First-principles data

compound & space group & functional & wavelength (dip in reflectance) [nm] & reflectance (dip in reflectance) [%] \\
\hline
La3BiO & Pm-3m, cubic & r2SCAN+rVV10 & 520 & 32 \\
YbSeO4 & Cmcm, orthorhombic & r2SCAN & 740 & 2 \\
V6Ga2C & I4/mmm & r2SCAN & 480 & 50 \\
MgNi3Zn4 & P4/mmm & r2SCAN & 530 & 43 \\
Ca2TaPt4Ge3 & P-4m2, tetragonal & r2SCAN & 610 & 45 \\
La2AsO2 & I4/mmm, tetragonal & r2SCAN & 590 & 7 \\
Fr2VI6 & R-3m, rhombohedral & r2SCAN+U+rVV10 & 400 & 10 \\
Mg2ZnIn & P4/mmm & r2SCAN & 710 & 68 \\
CaAuZnGe2 & I-4m2, tetragonal & r2SCAN & 630 & 44 \\
YPt2Zn3 & P6/mmm, hexagonal & r2SCAN & 400 & 33 \\
LiSrGe2 & Pnma, orthorhombic & r2SCAN & 540 & 32 \\
MgAuZn & I4mm, tetragonal & r2SCAN & 600 & 60 \\
Zr3Rh2 & P4/mmm, tetragonal & r2SCAN & 460 & 41 \\
Ti3Ni & Cmcm, orthorhombic & r2SCAN & 560 & 52 \\
HfNiCuAl & P-6m2, hexagonal & r2SCAN & 740 & 40 \\
Sr2PdAgIn4 & Amm2 & r2SCAN & 670 & 53 \\
Hf2PtZn & Amm2, orthorhombic & r2SCAN & 660 & 54 \\
Mn2NbAl & P4/mmm, tetragonal & r2SCAN & 570 & 48 \\
TiCr & P63/mmc, hexagonal & r2SCAN & 430 & 53 \\
La6P2SeS3 & C2/m, monoclinic & r2SCAN+rVV10 & 640 & 6 \\